Calculated properties

Calculations on Cs₂CoMn₂Se₄ (space group #21) with PBE yield a cell volume (Z = 2) of 516.8 Å³. With r2SCAN, we obtain for LiMnN₂ (space group #33) a cell volume (Z = 4) of 171.5 Å³. Calculations on Ag₆BiPSe₈ (space group #216) with PET-OMAD-S (machine-learned potential) yield a cell volume (64 atoms) of 1651 Å³ and a volume per atom of 25.79 Å³. With MACE-MPA-0 (machine-learned potential), we obtain for LiN3 (space group R-3m) a cell volume (hexagonal axes, Z = 3) of 146.0 Å³. With r2SCAN, we obtain for Mg₂MnSc₃S₈ (space group #12) a cell volume (28 atoms) of 591.9 Å³. Calculations on TiIn (space group #51) with optB88-vdW yield a cell volume (Z = 2) of 77.13 Å³. Calculations on AgMgO2 (space group Cmmm) with r2SCAN yield a cell volume of 189.0 Å³, a number of formula units Z of 4 and a volume per atom of 11.81 Å³. With MACE-MPA-0 (machine-learned potential), we obtain for pyrochlore Y₂Ge₂O₇ (space group #227) a cell volume (88 atoms) of 1011 Å³ and a volume per atom of 11.48 Å³. With MS2, we obtain for TaAg₃ (space group #187) a cell volume (Z = 1) of 67.81 Å³. Calculations on BeZnSnGeP₄ (space group #82) with PBEsol yield a cell volume (Z = 2) of 316.1 Å³. With r²SCANh, we obtain for Be₈Cd₈Ge₁₆BiP₃₁ (space group #1) a cell volume of 1284 Å³ and a number of formula units Z of 1. Calculations on CaThI₄Br₂ (space group #5) with HSE06+D3(BJ) yield a cell volume (Z = 2) of 630.9 Å³. Calculations on KNaMgF₄ (space group #107) with SevenNet-l3i5 (machine-learned potential) yield a cell volume of 201.2 Å³, a number of atoms in the cell of 14 and a volume per atom of 14.37 Å³. Calculations on PtS (space group P42/m) with r2SCAN yield a cell volume (Z = 8) of 275.4 Å³ and a volume per atom of 17.21 Å³. With r²SCAN+D3(BJ), we obtain for MoSe₂ (space group #11) a cell volume of 251.2 Å³ and a number of atoms in the cell of 12. With PET-OMat-S (machine-learned potential), we obtain for LaYPdCu (space group #216) a cell volume (Z = 4) of 369.9 Å³ and a volume per atom of 23.12 Å³. With MACE-MPA-0 (machine-learned potential), we obtain for ZrRuSi (space group #189) a cell volume of 145.4 Å³, a number of formula units Z of 3 and a volume per atom of 16.16 Å³. Calculations on InAlNSb (space group #156) with PBEsol yield a cell volume of 85.46 Å³ and a number of atoms in the cell of 4. Calculations on ZnInAlTe4 (space group I-4) with PET-OMAD-S (machine-learned potential) yield a cell volume of 440.9 Å³, a number of formula units Z of 2 and a volume per atom of 31.49 Å³. Calculations on NaPb (space group P4/mmm) with r2SCAN yield a cell volume (Z = 1) of 55.73 Å³. With HSE06, we obtain for Sr₂Mg₂SiSn (space group #11) a cell volume of 336.9 Å³ and a number of formula units Z of 2. With LDA, we obtain for ε-TiH2 (space group I4/mmm) a cell volume (Z = 2) of 40.88 Å³. Calculations on Ba₄SrTe₅ (space group #166) with r²SCAN+rVV10 yield a cell volume (hexagonal axes) of 1257 Å³ and a number of atoms in the cell of 30. Calculations on MgNiO2 (space group P4/mmm) with r²SCAN+U yield a cell volume of 36.72 Å³, a number of formula units Z of 1 and a volume per atom of 9.180 Å³.